ZnMgPI (space group #156) by PBE -> unit cell volume (Z = 1) 117.7 Å³, volume per atom 29.43 Å³
GeTcO₄ (space group #63) by r²SCAN -> cell volume 284.4 Å³, number of formula units Z 4
Ag₃Pd₂ (space group #166) by SevenNet-l3i5 (machine-learned potential) -> unit cell volume (hexagonal axes) 252.9 Å³, number of formula units Z 3
TiCa₃OS₄ (space group #29) by r²SCAN -> volume of the unit cell (Z = 4) 792.7 Å³, volume per atom 22.02 Å³
TaTiO₄ (space group #109) by r²SCAN -> unit-cell volume 273.1 Å³, number of formula units Z 4, volume per atom 11.38 Å³
Y₃PS₂ (space group #164) by r²SCAN -> unit cell volume (Z = 1) 130.4 Å³
B2 PtSc by SevenNet-0 (machine-learned potential) -> cell volume 36.19 Å³, number of atoms in the cell 2
NbTa (space group #25) by PBEsol -> cell volume 140.7 Å³, number of formula units Z 4
Al₈AgTi₂ (space group #123) by PBEsol -> unit-cell volume 179.4 Å³, number of atoms in the cell 11
AlGa₂InO₆ (space group #1) by r²SCAN -> unit-cell volume (20 atoms) 207.3 Å³
In₅AuY (space group #123) by optB88-vdW -> cell volume V (7 atoms) 175.6 Å³
Pd₃NiTe₈ (space group #12) by r2SCAN+rVV10 -> volume of the conventional unit cell 576.2 Å³, number of atoms in the cell 24, volume per atom 24.01 Å³
HfSnSi₂O₈ (space group #35) by PET-MAD-S 1.6 (machine-learned potential) -> volume of the conventional unit cell 238.3 Å³, number of formula units Z 2
Heusler GaRu₂Ta by LDA -> unit cell volume (Z = 4) 225.1 Å³
Zn₂Cs₂STe₂ (space group #12) by PET-OMat-S (machine-learned potential) -> volume of the conventional unit cell (14 atoms) 496.5 Å³, volume per atom 35.47 Å³
Ir₄InY₃O₁₄ (space group #166) by r²SCAN -> unit cell volume (hexagonal axes) 776.0 Å³, number of formula units Z 3
Zr2IrZn (space group P21/m) by r²SCAN -> conventional cell volume (Z = 2) 149.8 Å³
NiCoAl₄ (space group #10) by r2SCAN-L -> unit cell volume (Z = 1) 76.33 Å³
Zn2TeSe (space group P-4m2) by PBEsol+U+D4 -> cell volume 197.5 Å³, number of formula units Z 2
InBa (space group #63) by r2SCAN+rVV10 -> unit cell volume (Z = 8) 567.0 Å³
VTa₃C₄ (space group #11) by PBEsol -> cell volume V (16 atoms) 167.7 Å³, volume per atom 10.48 Å³
Ru₃FeCa₂Si₂P₂ (space group #5) by r²SCAN -> cell volume V (Z = 2) 318.8 Å³
NaCl-type NaI by PBE+D3(BJ) -> cell volume V 261.8 Å³, number of formula units Z 4
Cd₂SeTe (space group #26) by PBE -> unit cell volume 265.0 Å³, number of formula units Z 2
GdSc23SbTe11S24 (space group Pm) by r2SCAN+rVV10 -> cell volume 1503 Å³, number of formula units Z 1
Sc2FeZnB (space group C2/m) by SevenNet-l3i5 (machine-learned potential) -> unit cell volume 162.0 Å³, number of formula units Z 2, volume per atom 16.20 Å³
Bi2SeS2 (space group R-3m) by r2SCAN+D4 -> unit-cell volume (hexagonal axes) 411.0 Å³, number of atoms in the cell 15
ScLiSeTe (space group #160) by r²SCAN -> unit cell volume (hexagonal axes, Z = 3) 352.7 Å³
ZnHgCd₂Te₄ (space group #6) by PBEsol -> unit cell volume 260.7 Å³, number of formula units Z 1
Nb₂TaV₃C₆ (space group #174) by LDA -> unit cell volume 130.8 Å³, number of atoms in the cell 12, volume per atom 10.90 Å³
Mo₅TiTa₂ (space group #69) by PBEsol -> conventional cell volume 505.5 Å³, number of formula units Z 4
Na₂H₃F₅ (space group #3) by HSE06 -> unit-cell volume (10 atoms) 117.7 Å³